Computed values

According to r²SCAN, orthorhombic PbSn3O8 (Immm, No. 71) has a net magnetic moment of 0.00 μB per formula unit.
According to r²SCAN, MgSiO3 ilmenite has a magnetic moment of 0.00 μB/formula unit.
At the GGA-PBEsol level, tetragonal Mn2Bi (P4/nmm, No. 129) (remark: not the ground state) shows a net magnetic moment of 4.98 μB per formula unit.
At the r2SCAN+U level, NiSc3O6 (P21/c) shows a total spin moment per formula unit of 0.00 μB.
According to r²SCAN, monoclinic In2B3 (P21/c, No. 14) has a magnetic moment of 0.00 μB per formula unit.
According to vdW-DF-cx, orthorhombic Fe2Pd4CuPt (Cmmm, No. 65) (remark: another spin order may be lower) has a total spin moment per formula unit of 7.64 μB.
According to r2SCANh, inverse spinel CoGa2O4 (Imma, No. 74) (remark: in its own antiferromagnetic order) has a net moment of 0.00 μB/formula unit.
According to r2SCAN+U, monoclinic Tm4FeSbO10 (Pm, No. 6) (remark: 4f moments left out) has a magnetic moment of 0.00 μB/formula unit.
According to r²SCAN, tetragonal SrCoP (I41md, No. 109) has a net moment m per formula unit of 0.00 μB.
According to PBE+U, monoclinic Li2CoS2O8 has a total magnetic moment of 0.00 μB/formula unit.
At the HISS level, MnCr2SnO6 (R3) shows a net moment per formula unit of 1.0 μB.
According to HSE, hexagonal TlSr2Ta3O11 (P63/m, No. 176) has a magnetic moment per formula unit of 0.00 μB.